First-principles data

At the PET-OMat-S+D3(BJ) (machine-learned potential) level, AlAgSeS (I212121) shows a unit cell volume of 358.4 Å³, a number of atoms in the cell of 16 and a volume per atom of 22.40 Å³.

At the r2SCAN+rVV10 level, USnSe4 (C2/m) shows a unit cell volume of 342.5 Å³, a number of atoms in the cell of 12 and a volume per atom of 28.54 Å³.

At the MACE-MPA-0+D3(BJ) (machine-learned potential) level, Rb3AsS4 (I-43m) shows a unit cell volume of 499.9 Å³ and a number of formula units Z of 2.

According to SevenNet-l3i5 (machine-learned potential), Li2CaMn3O8 (R-3m) has a unit cell volume (hexagonal axes) of 503.0 Å³, a number of formula units Z of 3 and a volume per atom of 11.98 Å³.

According to DFT (LDA), GaInAg2F6 (C2/m) has a unit cell volume of 257.0 Å³, a number of atoms in the cell of 20 and a volume per atom of 12.85 Å³.

According to SevenNet-l3i5 (machine-learned potential), RhLiCs2F6 (P-3m1) has a unit cell volume of 183.7 Å³ and a number of formula units Z of 1.

At the DFT-PBE level, zinc-blende indium antimonide shows a unit cell volume of 295.3 Å³ and a number of atoms in the cell of 8.

According to PET-OMat-S (machine-learned potential), Al2Ag2Mg (C2/m) has a unit cell volume of 178.8 Å³ and a number of formula units Z of 2.

At the PET-OMat-S (machine-learned potential) level, NaCeS2 (R-3m) shows a unit cell volume (hexagonal axes, 12 atoms) of 299.9 Å³ and a volume per atom of 24.99 Å³.

According to DFT-PBEsol, zinc-blende InP (F-43m) has a unit cell volume (8 atoms) of 203.1 Å³.

At the r2SCAN+rVV10 level, Ta16CsTe3Se5 (Cm) shows a unit cell volume (Z = 2) of 1213 Å³.

According to DFT (LDA), GaAlAs2 (P3m1) has a unit cell volume of 88.61 Å³ and a number of formula units Z of 1.

According to DFT-r2SCAN, Be2Co3Lu (P6/mmm) has a unit cell volume of 72.72 Å³ and a number of atoms in the cell of 6.

At the DFT-PBEsol level, Y3Pd3CdPb2 (Amm2) shows a unit cell volume (Z = 2) of 387.2 Å³.

According to PET-OMat-S (machine-learned potential), In (Im-3m) has a unit cell volume (2 atoms) of 55.31 Å³.

At the DFT-PBEsol level, Heusler FeCo2Ge (Fm-3m) shows a unit cell volume (16 atoms) of 180.3 Å³ and a volume per atom of 11.27 Å³.